Computed values

Calculations on PdNiMgSc (F4̄3m, cubic) with r2SCAN yield a unit-cell volume (Z = 4) of 253.3 Å³.

With LAK, we obtain for 1T-VSe₂ a unit-cell volume (Z = 1) of 68.07 Å³.

Calculations on Nb₂TaZrN₄ (P6̄m2, hexagonal) with PET-MAD-S 1.6 (machine-learned potential) yield a unit-cell volume (Z = 1) of 87.82 Å³.

With r2SCAN, we obtain for ZnAuCoHf (I4̄m2, tetragonal) a unit-cell volume of 126.2 Å³, a number of atoms in the cell of 8 and a volume per atom of 15.77 Å³.

With r2SCAN, we obtain for TiThLaTlO₆ (P4/nmm, tetragonal) a unit-cell volume of 307.2 Å³ and a number of atoms in the cell of 20.

Calculations on PtCo₄W (F4̄3m, cubic) with HSE06 (remark: doubtful) yield a unit-cell volume of 308.6 Å³ and a number of atoms in the cell of 24.

With PET-OMAD-S (machine-learned potential), we obtain for Nb₂WV₂C₅ (R3̄m, rhombohedral) a unit-cell volume (hexagonal axes, 30 atoms) of 298.9 Å³.

Calculations on Pd₇Mg₅Li₁₇Ge₇Te₄ (R3m, rhombohedral) with r2SCAN+rVV10 yield a unit-cell volume (hexagonal axes, Z = 3) of 2012 Å³.

Calculations on FeTl₂BiO₆ (R3, rhombohedral) with r2SCANh (remark: not the ground state) yield a unit-cell volume (hexagonal axes, 30 atoms) of 406.9 Å³.

With r2SCAN, we obtain for RhNbSb (P6₃mc, hexagonal) a unit-cell volume (Z = 6) of 351.5 Å³.

With r2SCAN+U, we obtain for CrIn₂CaF₆ (Pmmn, orthorhombic) a unit-cell volume of 334.4 Å³ and a number of atoms in the cell of 20.

Calculations on fcc In with PBEsol yield a unit-cell volume of 102.6 Å³ and a number of atoms in the cell of 4.

Calculations on Y2Ni2Se (R-3m) with r2SCAN yield a unit-cell volume (hexagonal axes) of 304.1 Å³ and a number of atoms in the cell of 15.

Calculations on Ga₂Mo₂TaB₄ (Immm, orthorhombic) with r2SCAN yield a unit-cell volume of 193.7 Å³, a number of formula units Z of 2 and a volume per atom of 10.76 Å³.

With HSE06, we obtain for Cr2Si9C9P4 (P3m1) a unit-cell volume of 270.7 Å³, a number of atoms in the cell of 24 and a volume per atom of 11.28 Å³.

With r2SCAN, we obtain for AlMg₃B₈ (P6/mmm, hexagonal) a unit-cell volume (12 atoms) of 110.6 Å³.